DFT results

r2SCAN+rVV10 predicts that Al1 Se3 Ti1 (space group Pnma, No. 62) has a conventional cell volume (Z = 4) of 482.0 Å³. r2SCAN+rVV10 predicts that Ca1 Cu2 Ru1 (space group R3m, No. 160) has a conventional cell volume (hexagonal axes) of 222.6 Å³ and a number of atoms in the cell of 12. HSEsol gives Ag2 Fr1 Rb1 Te2 (space group C2/m, No. 12) a conventional cell volume (Z = 2) of 424.7 Å³. DFT (r2SCAN) gives Nb2GaN (space group P63/mmc) a conventional cell volume of 110.6 Å³ and a number of atoms in the cell of 8. DFT (r2SCAN) predicts that rhombohedral perovskite LaCoO<sub>3</sub> has a conventional cell volume (hexagonal axes, 30 atoms) of 330.3 Å³. PET-OMAD-S (machine-learned potential) predicts that Ba1 P2 Pd2 (space group I4/mmm, No. 139) has a conventional cell volume (10 atoms) of 183.7 Å³. DFT-PBEsol gives Al1 Mg2 Rh2 (space group P4/mbm, No. 127) a conventional cell volume (Z = 2) of 162.6 Å³ and a volume per atom of 16.26 Å³. DFT-PBEsol gives Ti5Ni3 (space group P4/mmm) a conventional cell volume of 111.2 Å³ and a number of atoms in the cell of 8. DFT (r2SCAN) gives Nb4MoS4 (space group I4/m) a conventional cell volume (18 atoms) of 305.1 Å³. PBEsol+D3(BJ) predicts that Au2 Hg1 S2 Sn1 Te2 (space group Fmm2, No. 42) has a conventional cell volume of 865.2 Å³ and a number of atoms in the cell of 32. optB88-vdW predicts that gray tin (Sn) has a conventional cell volume of 299.9 Å³ and a number of atoms in the cell of 8. BEEF-vdW gives Hf2 P6 Y3 Zr1 (space group C2/m, No. 12) a conventional cell volume (24 atoms) of 483.1 Å³.